Simulation summary

According to DFT-r2SCAN, monoclinic NaSr2AcO4 [P2/m, No. 10] has a unit cell volume (Z = 1) of 138.0 Å³. According to PET-OMat-S (machine-learned potential), orthorhombic tungsten trioxide (WO3) [Pbcm, No. 57] (remark: doubtful) has a unit cell volume of 229.6 Å³, a number of atoms in the cell of 16 and a volume per atom of 14.35 Å³. According to r²SCAN+rVV10, Y3Te2S [P-3m1] has a unit cell volume (6 atoms) of 156.7 Å³ and a volume per atom of 26.12 Å³. At the DFT-PBE level, hexagonal diplatinum silicide (Pt2Si) [P-62m, No. 189] shows a unit cell volume of 133.8 Å³ and a number of atoms in the cell of 9. At the MACE-MPA-0 (machine-learned potential) level, tetragonal BaSrMoO4 [I4mm, No. 107] shows a unit cell volume (Z = 2) of 219.4 Å³ and a volume per atom of 15.67 Å³. At the DFT-r2SCAN level, trigonal Cd2MgSSe2 [P-3m1, No. 164] shows a unit cell volume of 127.9 Å³ and a number of formula units Z of 1. According to DFT-r2SCAN, rhombohedral Sc2BiTe [R-3m, No. 166] has a unit cell volume (hexagonal axes) of 317.1 Å³, a number of atoms in the cell of 12 and a volume per atom of 26.43 Å³. According to PET-MAD-S 1.6 (machine-learned potential), hexagonal Mo4InGeC2 [P-6m2, No. 187] has a unit cell volume (8 atoms) of 112.1 Å³. At the DFT-r2SCAN level, tetragonal double perovskite strontium iron niobate (remark: not the ground state) shows a unit cell volume of 250.5 Å³, a number of formula units Z of 2 and a volume per atom of 12.52 Å³. According to PET-OMat-S (machine-learned potential), hexagonal TiFeSi [P63/mmc, No. 194] has a unit cell volume (6 atoms) of 77.74 Å³ and a volume per atom of 12.96 Å³. According to DFT-r2SCAN, hexagonal Th3MnSi5 [P-62c, No. 190] has a unit cell volume of 371.7 Å³, a number of atoms in the cell of 18 and a volume per atom of 20.65 Å³. At the revPBE level, SrYIr4C4 [F222] shows a unit cell volume of 588.2 Å³ and a number of formula units Z of 4.